At the r²SCAN level, Cu₂ZnSiS₂Se₂ (#42) shows a conventional cell volume (32 atoms) of 622.3 Å³ and a volume per atom of 19.45 Å³.